Computed values

1. monoclinic Li2Nb4O11 (space group No. 15), mobile holes (h⁺): r2SCAN+SOC Seebeck coefficient at 900 K (doping 1e+18 per cm³) 817 μV/K, Seebeck coefficient at 900 K (doping 1e+19 per cm³) 619 μV/K, Seebeck coefficient at 900 K (doping 1e+20 per cm³) 421 μV/K, Seebeck coefficient at 900 K (doping 1e+21 per cm³) 228 μV/K
2. La2SbN (space group P4/nmm): hybrid DFT (HSE06) computed least direct gap 0.13 eV, computed band gap with spin-orbit coupling 0.00 eV